Formula, Symmetry, System, Theory, Remark, Result, experiment
rock-salt NaCl, Fm-3m, -, DFT-PBEsol, -, lattice thermal conductivity (κ_xx + κ_yy + κ_zz)/3 at 300 K 5.550 W/mK; mean κ_lat of the monoisotopic crystal at T = 300 K 5.658 W/mK, thermal conductivity = 6.49 W/(m K) (289 K)
tetragonal SrYbH2Cl2, #99, -, DFT-r2SCAN, -, n(Cl 3p) per atom summed over filled states 5.5; Cl 3p-band center vs. VBM (occupied states) -6.41 eV, -
tetragonal Sc2BiO, #129, "(001) facet, 8.3 Å film", DFT (LDA), doubtful: it includes the strain energy of another functional's geometry, surface energy 0.65 J m⁻², -
trigonal Al2SbTe, #164, temperature: 300, "Boltzmann equation in PET-MAD, on a structure that the potential relaxed and DFT didn't", -, "Tr(κ_L)/3 at 300 K (BTE, ML interatomic potential) 16.54 W/mK; highest principal lattice thermal conductivity at 300 K from the Peierls–Boltzmann equation with a machine-learned force field 24.31 W/mK; Boltzmann-transport lattice thermal conductivity κ_l along the poorest-conducting direction at 300 K from a machine-learned force field 0.99 W/mK; anisotropy factor κ_lat(max)/κ_lat(min) at T = 300 K from the BTE with MLIP force constants 24.56; κ_L,avg (300 K, isotopically pure, BTE, MLIP) 17.61 W/mK; average phonon linewidth as a percentage of frequency at 300 K from a BTE calculation with a machine learning potential (MLP) 0.50 %", -
h-WO3, #191, "(10-10) facet, half a plane of WO termination above 2 O, from the bulk band edges", DFT-HSE06, -, conduction band minimum below the vacuum level 7.36 eV, WO3 (P21/c): surface electron affinity = 6.4 eV
Pd8SiTe2, C2/m, -, DFT-r2SCAN, -, interband imaginary permittivity ε″ at 3 eV 10; interband imaginary permittivity ε″ at 5 eV 6.7, -
rhombohedral SnP2S6, #146, -, r2SCAN+rVV10, -, effective mass of electrons in the (001) plane 0.42 mₑ; electron effective mass along c 0.95 mₑ, -
hexagonal Ti2Ta3Ge3, #193, -, DFT-r2SCAN, -, avg. Bader charge (Ti) 1.13 e; avg. Bader charge (Ta) 0.69 e; avg. Bader charge (Ge) -1.45 e, -
Ti2Ni9As, P4/mmm, -, DFT-r2SCAN, -, L* value 82; CIELAB red-green coordinate a* 1; CIE 1976 b* coordinate -1; C* (CIELAB color) 1, -
triclinic C12H10BrNO, #2, -, r2SCAN+rVV10, -, single-crystal elastic constant C11 12.3 GPa; single-crystal elastic constant C12 8.6 GPa; single-crystal elastic constant C13 9.7 GPa; single-crystal elastic constant C22 29.5 GPa; single-crystal elastic constant C23 11.1 GPa; single-crystal elastic constant C33 20.6 GPa, -
triclinic Fe2CrSe4, #2, -, DFT-r2SCAN, -, bulk modulus 56 GPa, -
orthorhombic Sr3CrN4, #31, -, DFT-r2SCAN, -, electron effective mass along c 1.3 mₑ; effective electron mass in the b direction 1.6 mₑ; effective mass of electrons along the crystallographic a axis 3.7 mₑ, -
tetragonal Gd2Au2In, #127, -, DFT-PBEsol, -, electronic density of states near the Fermi level (within about 0.2 eV) 0.743 states/eV per atom; Hill-averaged shear modulus G_H 33.49 GPa; modulus of elasticity (Hill average) 88.92 GPa; c11 122.5 GPa; c12 66.71 GPa; c13 72.35 GPa, -
GaAs/In0.125Al0.875As0.4375P0.5625 on GaAs(001), -, -, HSE06 + spin-orbit coupling, -, conduction band discontinuity ΔE_c (positive if higher in the second layer) -0.046 eV; valence band discontinuity ΔE_v (positive if higher in the first layer) 0.703 eV; computed bandgap of the first layer 1.304 eV; computed bandgap of the second layer 1.961 eV, -
tetragonal MgGa2SiN4, #121, Mg_{Ga}, DD-RSH-CAM, -, trap level E_t − E_v (0/-) 1.07 eV; trap depth E_c − E_t (0/-) 3.76 eV, -
Ga0.75Co0.25 metallic glass, -, -, DFT-r2SCAN, a learned potential made the glass; this method failed its lab check, vibrational thermal conductivity at 300 K 0.57 W/mK, -
tetragonal Y5Pt2In, #140, -, DFT-r2SCAN, -, average indium spin moment with its induced spin polarisation included 0.06 Bohr magnetons, -
tetragonal Ca2PtGa7, #115, -, DFT-r2SCAN, -, density ρ 6.59 g cm⁻³, -
hexagonal LaAlBi2, #191, -, DFT-HSE06, -, computed E_g 0.00 eV, -
tetragonal Zn2OS, #122, "-3.6% biaxial strain in the (100) plane, other dimensions held", DFT-HSE06, -, computed lowest direct band-gap energy E_dir 2.815 eV, -
orthorhombic Y2Co2Ag, #65, -, DFT-r2SCAN, -, single-crystal elastic constant C11 132 GPa; single-crystal elastic constant C12 49.2 GPa; single-crystal elastic constant C13 52.8 GPa; single-crystal elastic constant C22 125 GPa; single-crystal elastic constant C23 48.6 GPa; single-crystal elastic constant C33 117 GPa, -
vacancy-ordered double perovskite Rb2SeBr6, Fm-3m, -, SCAN, doubtful, harmonic average of the effective mass of holes over crystal directions 1.090 mₑ, -
monoclinic Y4Fe4Al, #12, -, DFT-r2SCAN, "metallic, and in good metals electrons carry most of the heat", "ratio of bulk modulus to shear modulus 2.19; P-wave velocity V_P 4.51 km s⁻¹; S-wave velocity V_S 2.40 km s⁻¹; average elastic wave velocity v_m 2.68 km s⁻¹; Debye temperature 290 K; κ_L,min 0.68 W/mK", -
orthorhombic Y3BiSb2, #71, -, r2SCAN+rVV10, -, Sb NQCC (absolute value) 7.80 MHz; highest Sb NQR frequency 2.28 MHz, -
tetragonal Ce4WO10, #87, -, r2SCAN+U shifted to the HSE06 gap, -, n_o(589 nm) 2.67; refractive index along the c axis at 589 nm 2.80, -
V2WO8, Cm, -, DFT-r2SCAN, -, "ratio of bulk modulus to shear modulus 1.94; P-wave velocity V_P 5.79 km s⁻¹; S-wave velocity V_S 3.20 km s⁻¹; average elastic wave velocity v_m 3.57 km s⁻¹; Debye temperature 452 K; κ_L,min 1.2 W/mK", -
LiPdPSe4, I4/mcm, -, DFT-r2SCAN, -, energy above the hull (EAH) 48 meV atom⁻¹; crystal binding energy relative to isolated atoms 3.23 eV/atom; density ρ 4.34 g cm⁻³, -
rhombohedral Sc2Rh3Si, #166, -, DFT-r2SCAN, -, unscreened Drude plasma energy 4.33 eV; smallest eigenvalue of the unscreened plasma frequency tensor 3.15 eV; lowest plasmon frequency 11.10 eV; quasi-static Q_LSPR (−ε_1/ε_2) at 633 nm 0.01; total solar absorptance of an opaque surface 38 %; daylight transmittance of a 10 nm film 16 %, -
orthorhombic Be3N2, #60, temperature: 300, "Boltzmann equation in PET-MAD, on a structure that the potential relaxed and DFT didn't", -, "coherence (tunnelling) conductivity normalised to total κ_L at 300 K (BTE, MLIP force constants) 14.86 %; 4ph share of the total scattering rate of heat-carrying phonons at 300 K (phonon BTE with an ML potential) 6.3 %; Λ_50 at 300 K (phonon BTE, MLIP) 13.7 nm; a-axis lattice thermal conductivity at 300 K (BTE, machine-learned potential) 11.28 W/mK; κ_L along b at 300 K (BTE, MLIP) 13.46 W/mK; lattice thermal conductivity along [001] at 300 K obtained by solving the BTE with MLIP force constants 8.47 W/mK", -
orthorhombic Ga5P3Se3, #25, -, DFT-r2SCAN, -, electron Fröhlich coupling constant 0.317; binding energy of the electron polaron 10 meV; polaron-renormalized electron effective mass 0.23 mₑ, -
MgHgTe2, Pmn21, -, HSE06 + spin-orbit coupling, -, "S (undoped, 600 K) -610 μV K⁻¹; S (undoped, 900 K) -400 μV K⁻¹", -
orthorhombic ScHf2ZrC2N2, #51, "(001) facet, slab: large", RPBE, -, hydrogen adsorption energy calculated with the RPBE functional 0.56 eV, -